With r²SCAN+rVV10, we obtain for C26H22O10 (space group P-1) an average volume per atom of 10 Å^3/atom.
With r²SCAN, we obtain for Ga4Pd4Ba3 (space group I-43m) a Re εr at 633 nm wavelength of -4.1 and an optical dielectric constant (imaginary part, 633 nm) of 9.6.
With r²SCAN, we obtain for VCr3As4 (space group P2/m) a V 3d PDOS per atom integrated over occupied states of 3.8, an occupied V 3d band centre relative to EF of -1.85 eV, a Cr 3d PDOS per atom integrated over occupied states of 4.9, an occupied Cr 3d band centre relative to EF of -2.54 eV, an As 4s PDOS per atom integrated over occupied states of 1.6 and an occupied As 4s band centre relative to EF of -11.43 eV.
With r²SCAN, we obtain for Ti4La3O12 (space group R-3c) a heat of formation of -3.6 eV per atom.